NiNbF8 [P21] was studied in r2SCAN+U+rVV10, where its cell volume (Z = 2) equals 253.2 Å³.
C2H6O2Se [P-1] was studied in r2SCAN+D4, where its volume of the conventional unit cell equals 214.1 Å³ and its number of formula units Z equals 2.
SrLaCrSnO6 [Pc] was studied in r2SCAN+U, where its unit cell volume (20 atoms) equals 251.4 Å³.
PaC2 [I4/mmm] was studied in r²SCAN, where its unit cell volume equals 80.03 Å³ and its number of formula units Z equals 2.